Computed values

With DFT (PBE), we obtain for TiMn (Pm$\bar{3}$m, no. 221) an atomic volume of 13.4 A^3/atom. Calculations on BaCu$_2$SnSe$_4$ (Ama2, no. 40) with r2SCAN+rVV10 yield a density ρ of 5.56 g/cc, an energy relative to competing phases of -1 meV/atom and an energy of cohesion of 3.97 eV per atom. Experiment gives it a density of 5.501 g/cm³ (orthorhombic, calculated from X-ray cell). With r2SCAN+rVV10, we obtain for KRe$_2$ON$_3$ (Pm, no. 6) (non-spin-polarized) a formation enthalpy of -0.67 eV per atom. With r2SCAN meta-GGA, we obtain for SrMn2Sb2 (I41md) a magnetic moment of 0.00 Bohr magnetons per atom. Calculations on CsICl (I4/mmm, no. 139) with r2SCAN meta-GGA yield an atomic volume of 46.2 A^3/atom. With DFT (PBE), we obtain for Ti$_2$NiAs (Pmn2$_1$, no. 31) a magnetic moment of 0.00 Bohr magnetons per atom. With PET-OMat-S (machine-learned potential), we obtain for TiRu$_2$Ga (P4/mmm, no. 123) a VRH shear modulus G of 89.17 GPa, a Hill-averaged Young's modulus of 233.1 GPa, a C$_{11}$ of 299.6 GPa, a C$_{12}$ of 163.8 GPa, a C$_{13}$ of 140.3 GPa and a C$_{33}$ of 326.9 GPa. With DFT (PBE), we obtain for double perovskite Ca$_2$CrWO$_6$ a formation enthalpy of -2.50 eV per atom.